Simulation summary

HSE06 predicts that CdTiGa2 (P4/mmm) has a conventional cell volume (Z = 1) of 67.10 Å³ and a volume per atom of 16.77 Å³.
HSEsol gives TiPt5 (Cmmm) a unit cell volume (Z = 2) of 176.0 Å³ and a volume per atom of 14.66 Å³.